| compound | symmetry | theory | mean Bader charge (Ba) [e] | mean Bader charge (Au) [e] |
|---|---|---|---|---|
| Ba-Au compound Ba$_7$Au$_3$ | P6$_3$mc | r²SCAN | 0.79 | -1.79 |